Q: What does DFT (r2SCAN) give for SrLa2YFe in P4/mmm?
A: The calculated E_gap is 0.0 eV.

Task: estimate the r2SCAN+rVV10 result for GeVSe3 in P-1.
Answer: maximum spin moment within an atomic sphere 1.81 Bohr magnetons

Q: What does PET-OMat-S (machine-learned potential) give for tungsten diarsenide in C2/m?
A: The lowest optical phonon frequency at Γ (imaginary shown as negative) is 123.6 cm-1.

Task: estimate the DFT (r2SCAN) result for Zr3RuO in Cmcm.
Answer: average interband ε_2 from 800 to 2500 nm 37.0, average 700–1350 nm optical absorption per particle volume for a small spherical nanoparticle in water 5.0 μm² per μm³ and average 400–700 nm optical absorption per particle volume for a small spherical nanoparticle in water 13.8 μm² per μm³

Task: estimate the r2SCAN+rVV10 result for Cs2ZrBr4F2 in C2/m.
Answer: m*_DOS (electrons) 9.7 m_0, conduction-band effective DOS at 300 K 7.6e+20 cm⁻³, energy offset of the second conduction band from the first 0.89 eV, effective mass of a hole (m*_h) 2.7 m_0, m*_DOS,h 3.2 m_0 and N_v at 300 K 1.4e+20 cm⁻³

Task: estimate the DFT-PBEsol result for ZrCuSi in Pnma.
Answer: volume per atom 15 A^3/atom

Task: estimate the vdW-DF-cx result for the (101) surface plane of RhCu4Zn5 in P4/mmm (11.6-Å-thick slab).
Answer: WF 4.0 eV

Q: What does r2SCAN+rVV10 give for amorphous TeO2 (remark: a learned potential made the glass)?
A: The ε_∞ is 4.76 and the relative permittivity ε_r (static) is 26.4.

Task: estimate the DFT (r2SCAN) result for YSc2Fe9 in R-3m.
Answer: worst-axis resistivity scaling figure of merit ρ_0 × λ 22.3 ×10⁻¹⁶ Ω m² and transport spin polarization 57 %

Q: What does hybrid DFT (HSE06) give for Gd substituting for La in SrLaIr in P3m1 (1 in 9)?
A: The ΔE_sub is 0.3 eV.

Q: What does optB88-vdW give for Ga3P2As in I-4m2 ((001) in-plane biaxial strain of -3%)?
A: The calculated E_gap is 1.3 eV.

Task: estimate the DFT (r2SCAN) result for Ba2Pd6CuGe in C2/m.
Answer: average Ba Bader charge 1.31 e, average Pd Bader charge -0.47 e, average Cu Bader charge -0.05 e and average Ge Bader charge 0.28 e